Simulation summary

Within vdW-DF3-opt2, SrCaPt$_3$Cu in R3m is found to have a unit-cell volume (hexagonal axes, Z = 3) of 335.0 Å³. Within r2SCAN+D3(BJ)-ATM, BaInTaO$_5$ in C2/c is found to have a unit cell volume (Z = 4) of 496.9 Å³ and a volume per atom of 15.53 Å³.